DFT results

Compound, Symmetry, System, Method, Remark, Cell spin magnetic moment [μB], Maximum local spin moment [μB]
antiperovskite rubidium auride oxide, "Pm-3m, #221", "nitrogen substitutional on oxygen (NO), 1-in-7 replacement", optB88-vdW, "doubtful: the moment doesn't fit the electron count, so bands are partly filled on this k-mesh", 1.197, 1.186
beta-lead dioxide, -, "copper substitutional on lead (CuPb), 1-in-8 replacement", vdW-DF2, "doubtful: the run may have ended in a false, metastable or unconverged electronic or spin state", 0.001, 0.000
In4Al3As4Sb3, "Cm, #8", "neutral vacancy on the indium sublattice (VIn) (next to 3 As and 1 Sb), 42-atom supercell", r²SCAN+D3(BJ), doubtful, 0.109, 0.009
cubic calcium metasilicate perovskite, -, "yttrium substitutional on calcium (YCa), 25% Y-doped", DD-RSH-CAM, doubtful, 0.250, 0.156
In4Al2P3As3, "P3m1, #156", "neutral phosphorus-on-aluminum antisite defect (PAl) (site 1 of 2), 48-atom supercell", PBEsol+D3(BJ), doubtful, 0.183, 0.036
aluminum fluoride (AlF3), "Pm-3m, #221", "germanium substitutional on aluminum (GeAl), 1-in-16 replacement", DFT-LDA, -, 1, 0.924
BaPbF6, R-3m, "O substituting for F, 8.33% O", TASK, -, 1, 0.854
In2S3, -, "Cl substituting for S (site 3 of 3) in a sheet, 1 in 12", DFT (PBEsol), doubtful, 0.316, 0.045